Simulation summary

## AgPO3 (R3m)
PBEsol results
unit-cell volume (hexagonal axes): 205.4 Å³
number of atoms in the cell: 15

## CdSn$_5$Br$_{12}$ (#12)
r²SCAN+rVV10 results
unit-cell volume (Z = 2): 1186 Å³

## La6PdGa2 (P-62m)
r2SCAN results
unit-cell volume (9 atoms): 267.7 Å³

## rock-salt ZrC (Fm-3m)
r2SCAN results
unit-cell volume (8 atoms): 104.4 Å³

## paraelectric SbSI (#62)
optB88-vdW results
unit-cell volume: 369.1 Å³
number of atoms in the cell: 12

## Pd$_3$Ni$_2$GeSi$_4$ (#38)
SevenNet-0 (machine-learned potential) results
remark: doubtful: it relaxed to a cell whose proportions differ from the given one's by over 8%
unit-cell volume (20 atoms): 291.0 Å³

## Sr$_2$As$_3$ (#52)
r²SCAN+rVV10 results
unit-cell volume (20 atoms): 534.6 Å³

## BaMg2N2 (P-3m1)
r²SCAN+rVV10 results
unit-cell volume (5 atoms): 77.85 Å³